First-principles data

RuNiFeGe (space group No. 216) | r2SCAN | mean atomic volume: 13 Å³ per atom
stannous telluride (space group No. 62) | r²SCAN+rVV10 | exfoliation energy: 28.1 meV/Å^2 | E_exf per atom: 148 meV per atom | IE (monolayer): 4.21 eV
GaSr3Ge3 (space group No. 44) | r2SCAN | elastic shear modulus: 33 GPa | tensile modulus: 80 GPa
NaCrP2O7 (space group P21/c) | r²SCAN+U | bulk modulus B: 88 GPa
NH4CsF2 (space group No. 62), native H interstitial (H_i), reservoirs: phases into which the host would decompose | r²SCAN with HSE06 band edges | charge-state +1 formation energy (EF at the VB maximum): -3.99 eV | charge-state -1 formation energy (EF at the VB maximum): 6.71 eV
P63/mmc C(0001) on F-43m GaP(110) | r²SCAN+rVV10 with HSE06 band edges (remark: this method failed a lab check: a barrier's change between two metals on one substrate) | n-type SBH: 1.03 eV | p-type SBH: 1.18 eV
Zr3BP (space group No. 63) | r2SCAN | ε2^inter(0.5 eV): 36 | ε2^inter(0.75 eV): 28 | ε2^inter(1 eV): 22 | ε2^inter(1.25 eV): 16 | ε2^inter(1.5 eV): 21 | ε2^inter(2 eV): 21
SnS(100) [Pnma] on AgAlSe2(103) [I-42d] | r²SCAN+rVV10 with HSE06 band edges | barrier height for holes going from SnS to AgAlSe2: 1.05 eV
Ba2MgBi2 (space group Ibam) | r²SCAN+SOC (remark: The undoped crystal's own electrons and holes change the coefficient by 10 μV/K or more up to 10¹⁸ per cm³ at 600 K and up to 10¹⁹ at 900 K, and the second set's often at heavier doping and lower temperature too. Those values hang on the gap, and on giving electrons and holes the same relaxation time. r2SCAN usually makes a gap too narrow. HSE06 gives these bands a gap of 0.51 eV) | Seebeck coefficient at zero doping and 300 K with 1/τ(E) ∝ DOS(E): -31 uV/K | Seebeck coefficient at zero doping and 600 K with 1/τ(E) ∝ DOS(E): -11 uV/K | Seebeck coefficient at zero doping and 900 K with 1/τ(E) ∝ DOS(E): 7 uV/K
Y2Pt4GaAl3 (space group P-4m2) | r2SCAN | Y 4d PDOS at EF (states/eV/Y atom): 0.83 | Pt 5d PDOS at EF (states/eV/Pt atom): 0.22 | Ga 4s PDOS at EF (states/eV/Ga atom): 0.027 | Ga 4p PDOS at EF (states/eV/Ga atom): 0.65 | Al 3p PDOS at EF (states/eV/Al atom): 0.43
RbNaLiAs (space group R3m) | r²SCAN+rVV10 | absolute value of eQV_zz/h at the sodium nucleus: 5.77 MHz | Na NQR frequency ν_NQR (highest line): 2.88 MHz | main component Vzz of the EFG tensor at Li: 0.27 ×10²¹ V/m² | Li-site field-gradient asymmetry parameter: 0.00 | absolute value of eQV_zz/h at the lithium nucleus: 0.262 MHz | Li NQR frequency ν_NQR (highest line): 0.131 MHz
Ir7Y2 (space group No. 166) | r2SCAN | volume-normalised absorption cross-section of a small spherical particle in water over 400–700 nm: 12 μm²/μm³ | volume-normalised absorption cross-section of a small spherical particle in water over 700–1350 nm: 3.4 μm²/μm³
In2Ag3La (space group No. 65) | r2SCAN | color coordinate L*: 80 | a* value: 3 | CIE 1976 b* coordinate: 6 | metric chroma C*ab: 7
GaLa3C (space group No. 12) | PBEsol | DOS near EF (about ±0.4 eV): 0.799 states/eV per atom
GaInLa2Te5 (space group No. 36) | r²SCAN+rVV10 | absolute value of eQV_zz/h at the gallium nucleus: 5.74 MHz | Ga NQR frequency ν_NQR (highest line): 3.12 MHz
(001) NbIBr3 surface (space group No. 71) | r²SCAN+rVV10 | surface energy γ: 0.1 J m-2
InPd (space group No. 12) | r2SCAN | average net Bader charge per Pd atom: -0.59 e | average net Bader charge per In atom: 0.59 e
NiMnSrGe2 (space group No. 5) | PBEsol | net magnetic moment μ: 0.3 μ_B/atom
Mg2SnGeO6 (space group R3) | SevenNet-l3i5 (machine-learned potential) | lowest ω_opt(Γ) (< 0 if imaginary): 160.8 cm^-1
C11H11F2NO3 (space group No. 4) | r²SCAN+rVV10 | effective electron mass at 4° to the a* axis: 5.6 m_e | electron effective mass along the b axis: 9.9 m_e | electron effective mass at 4° from the c axis: 22 m_e
MgLa6Te8 (space group No. 225) | r²SCAN+rVV10 | shortest Mg–Te bond length: 3.07 Å | shortest La–Te bond length: 3.21 Å
TiCoF6 (space group No. 148) | r²SCAN+U | net magnetic moment μ: 0.0 μ_B/atom
Zr3PbO7 (space group No. 11), p-type transport | r²SCAN+SOC | S at carrier concentration 1e+18 cm⁻³ and T = 600 K: 715 uV/K | S at carrier concentration 1e+19 cm⁻³ and T = 600 K: 517 uV/K | S at carrier concentration 1e+20 cm⁻³ and T = 600 K: 318 uV/K | S at carrier concentration 1e+21 cm⁻³ and T = 600 K: 121 uV/K
NiCo3 (space group No. 221) | r2SCAN | calculated band gap: 0.0 eV
AuPtHf6 (space group No. 200) | r2SCAN | elastic constant C11: 254 GPa | elastic constant C12: 89.7 GPa | elastic constant C44: 38.9 GPa
ZnRhLaSi2 (space group No. 119) | r2SCAN | color coordinate L*: 74 | a* value: -1 | CIE 1976 b* coordinate: -1 | metric chroma C*ab: 2
AlNaRbCsH6 (space group No. 216), (001)-plane biaxial strain: -0.5% | HLE16 | mean high-frequency relative permittivity: 2.905 | orientationally averaged refractive index in the long-wavelength limit: 1.704 | double refraction (ne − no): 0.002
NiSnB2O6 (space group No. 148) | r²SCAN+U | net magnetic moment μ: 0.2 μ_B/atom
C5H6O2 (space group P212121) | r²SCAN+rVV10 | E_above_hull: 209 meV per atom | atomisation energy per atom: 4.81 eV/atom | D_calc: 1.50 g/cm³
Al3PdSc3Ge2 (space group No. 189) | r2SCAN | plasma frequency ωp: 2.99 eV | root-mean-square Fermi velocity: 3.73 ×10⁵ m/s | λ × ρ0: 22.1 ×10⁻¹⁶ Ω m² | minimum plasma energy ħω_p: 2.54 eV | max. plasma freq.: 3.19 eV | ρ0λ along the best axis: 19.5 ×10⁻¹⁶ Ω m²
Si-terminated Mo5Si3(110) (W5Si3 structure) with an Au(111) overlayer | r²SCAN+rVV10 | interfacial cleavage energy: 2.29 J m-2 | adhesion work (no more than twice the surface energy of the metal): 2.29 J m-2 | contact angle: 30 deg | interface distance d_int: 1.61 Å
AmLiCs2I6 (space group No. 225) | r²SCAN+rVV10 | average net Bader charge per Cs atom: 0.86 e | average net Bader charge per Li atom: 0.91 e | average net Bader charge per Am atom: 1.69 e | average net Bader charge per I atom: -0.72 e